r²SCAN run on Na2Th5(CN2)2N6 (P-3m1) finished: unit cell volume (19 atoms) = 305.7 Å³